Calculations on TlCl (Cmcm) with HSE06+D3 yield a net magnetic moment of 0.00 μB/formula unit.
Calculations on Hf9Zn7 (Pm-3m) with DFT (r2SCAN) yield a net magnetic moment of 0.00 μB/formula unit.
With DFT (r2SCAN), we obtain for BaPt3Zn2 (P6/mmm) a net magnetic moment of 0.00 μB/formula unit.
With r2SCAN+rVV10, we obtain for Ti$_{2}$O$_{3}$(SO$_{4}$) (Cccm) a net magnetic moment of 0.00 μB/formula unit.